[r2SCAN meta-GGA] hexagonal Ba2Pd7In12 (P-6): mean atoms-in-molecules (AIM) basin volume for Ba = 26.6 Å^3, mean atoms-in-molecules (AIM) basin volume for Pd = 22.7 Å^3, mean atoms-in-molecules (AIM) basin volume for In = 21.1 Å^3